Simulation summary

Formula, Space group, Method, Unit cell volume [Å³], Number of formula units Z
Si1 Sn1, Pmma, WC, 108.6, 2